When rhombohedral AuPtPd₂Sc₄ (R3̄m) is calculated with DFT-r2SCAN, the field gradient Vzz (Pd) is -0.37 ×10²¹ V/m², the field gradient's asymmetry (Pd) is 0.00, the quadrupole coupling size (Pd) is 5.84 MHz and the highest NQR line (Pd) is 1.75 MHz.
When Pd5Cu4Au4 (I4/m) is calculated with DFT-r2SCAN, the field gradient Vzz (Cu) is -0.69 ×10²¹ V/m², the field gradient's asymmetry (Cu) is 0.99, the quadrupole coupling size (Cu) is 3.65 MHz and the highest NQR line (Cu) is 2.10 MHz.
We ran r²SCAN+rVV10 on Y6AlTe3Se2 (C2/m) and found that its field gradient Vzz (Al) is 1.16 ×10²¹ V/m², its field gradient's asymmetry (Al) is 0.35, its quadrupole coupling size (Al) is 4.13 MHz, its highest NQR line (Al) is 1.21 MHz, its field gradient Vzz (Se) is 0.46 ×10²¹ V/m² and its field gradient's asymmetry (Se) is 0.78.
When argyrodite-type TaAg₇S₆ (Pc) is calculated with DFT-r2SCAN, the field gradient Vzz (Ta) is -10.1 ×10²¹ V/m², the field gradient's asymmetry (Ta) is 0.61, the quadrupole coupling size (Ta) is 774 MHz and the highest NQR line (Ta) is 159 MHz.
We ran DFT-r2SCAN on cubic RuFe₄Ta (F4̄3m) and found that its field gradient Vzz (Ta) is 0.00 ×10²¹ V/m², its field gradient Vzz (Fe) is -5.15 ×10²¹ V/m², its field gradient's asymmetry (Fe) is 0.00 and its field gradient Vzz (Ru) is 0.00 ×10²¹ V/m².
When Cr2FeB2 (P4/mbm) is calculated with DFT-r2SCAN, the field gradient Vzz (B) is 0.07 ×10²¹ V/m², the field gradient's asymmetry (B) is 0.11, the quadrupole coupling size (B) is 0.073 MHz and the highest NQR line (B) is 0.036 MHz.
When orthorhombic CuHo₂KSe₄ (Cmcm) is calculated with r²SCAN+rVV10, the field gradient Vzz (K) is 0.69 ×10²¹ V/m², the field gradient's asymmetry (K) is 0.10, the quadrupole coupling size (K) is 1.01 MHz, the highest NQR line (K) is 0.505 MHz, the field gradient Vzz (Cu) is 2.64 ×10²¹ V/m² and the field gradient's asymmetry (Cu) is 0.85.
When La2Mg4NiAu (Amm2) is calculated with DFT-r2SCAN, the field gradient Vzz (Ni) is 7.83 ×10²¹ V/m², the field gradient's asymmetry (Ni) is 0.05, the quadrupole coupling size (Ni) is 30.7 MHz and the highest NQR line (Ni) is 15.3 MHz.
We ran DFT-r2SCAN on monoclinic BaLi₂P₂O₇ (C2/c) and found that its field gradient Vzz (Ba) is -10.5 ×10²¹ V/m², its field gradient's asymmetry (Ba) is 0.61, its quadrupole coupling size (Ba) is 60.0 MHz and its highest NQR line (Ba) is 31.8 MHz.
We ran DFT-r2SCAN on tetragonal Ga₈RhZr₂ (P4/mmm) and found that its field gradient Vzz (Zr) is -2.12 ×10²¹ V/m², its field gradient's asymmetry (Zr) is 0.00, its quadrupole coupling size (Zr) is 9.01 MHz, its highest NQR line (Zr) is 2.70 MHz, its field gradient Vzz (Rh) is 2.25 ×10²¹ V/m² and its field gradient's asymmetry (Rh) is 0.00.
When orthorhombic Cu₅As (Cmme) is calculated with DFT-r2SCAN, the field gradient Vzz (As) is 2.67 ×10²¹ V/m², the field gradient's asymmetry (As) is 0.24, the quadrupole coupling size (As) is 20.0 MHz and the highest NQR line (As) is 10.1 MHz.
We ran DFT-r2SCAN on tetragonal Zn₂Pd₂Ca (I4/mmm) and found that its field gradient Vzz (Ca) is 0.95 ×10²¹ V/m², its field gradient's asymmetry (Ca) is 0.00, its quadrupole coupling size (Ca) is 0.935 MHz and its highest NQR line (Ca) is 0.200 MHz.